Simulation summary

Task: estimate the revTPSS result for hexagonal Laves phase Al2Zr.
Answer: volume per atom 17 A^3/atom

Q: What does DFT-r2SCAN give for the (100) ScY4Sb5 surface [I4/m] (d_slab = 9.6 Å)?
A: The surface formation energy is 0.8 J/m2.

Q: What does DFT-HSE06 give for gadolinium substituting for mercury (Gd_Hg) in BeHg2Te3 [Cmc21] (remark: 4f levels left out)?
A: The (+1/0) level relative to the valence band maximum is 1.22 eV and the (+1/0) level's depth below the conduction band minimum is 0.00 eV.

Q: What does r2SCAN+U give for huntite-type LaFe3B4O12?
A: The VB1–VB2 splitting in the spin channel of the VBM is 0.24 eV.